| Compound | Space group | System | Functional | Remark | Result |
|---|---|---|---|---|---|
| amorphous Ge32Si29Te39 | - | - | r2SCAN+rVV10 | a learned potential made the glass | mean Born charge (Ge) 1.13 e; mean Born charge (Si) 0.75 e; mean Born charge (Te) -1.50 e |
| zinc oxide | R3m, no. 160 | negative charge carriers (e⁻) | HSE06+SOC | - | highest power factor over relaxation time (300 K) 2.0 ×10¹⁰ W/(m K² s); highest power factor over relaxation time (600 K) 5.6 ×10¹⁰ W/(m K² s); highest power factor over relaxation time (900 K) 10 ×10¹⁰ W/(m K² s) |
| Sr2FePdO6 (strontium iron palladium oxide) | R-3, no. 148 | - | r2SCAN+U | - | net moment 0.00 μB per atom |
| Nb6GaC4 (niobium gallium carbide) | Cmcm, no. 63 | - | r²SCAN | - | elastic constant (C44) 105 GPa; elastic constant (C55) 156 GPa; elastic constant (C66) 198 GPa |
| RhSi (111)/ZnO (0001)A | - | - | r2SCAN+rVV10 | - | shortest distance across 1.69 Å; interface dipole 1.58 eV |
| SrSi4O9 | P321 | - | r²SCAN | - | volume 11.3 Å³ per atom |
| SrYAgS3 (strontium yttrium silver sulfide) | C2/m, no. 12 | - | r2SCAN shifted to the HSE06 gap | - | refractive index at long wavelengths 2.40; electronic permittivity 5.78; refractive index at 589 nm 2.57; birefringence at long wavelengths 0.034; birefringence at 589 nm 0.057; onset of direct absorption at 1 per μm 2.64 eV |
| Ti2VAu intermetallic | P4/mmm, no. 123 | - | r²SCAN | - | energy of formation -0.28 eV per atom |